DFT results

Task: estimate the PET-OMat-S (machine-learned potential) result for HfNb3Mo2C3 (hafnium niobium molybdenum carbide) in No. 156 (remark: without LO-TO splitting).
Answer: highest optical phonon frequency at Γ 629 1/cm

Task: estimate the r2SCAN meta-GGA result for TiSiC2 in P3m1 (+2% uniaxial strain along [1-100]).
Answer: total energy per atom referenced to zero strain 3.834 meV per atom and uniaxial normal stress (compression negative) 5.375 GPa